Computed values

NaAlS$_{2}$ [I$\bar{4}$2d, #122] by r²SCAN -> unit cell volume (16 atoms) 360.3 Å³
δ-titanium hydride [Fm$\bar{3}$m, #225] by r2SCAN+rVV10 -> unit cell volume 84.96 Å³, number of formula units Z 4